{"compound": "Li₃GaSiO₅", "space_group": "Pna2₁, #33", "method": "r²SCAN shifted to the HSE06 gap", "refractive index at 589 nm (along a)": 1.65, "refractive index at 589 nm (along b)": 1.64, "refractive index at 589 nm (along c)": 1.65}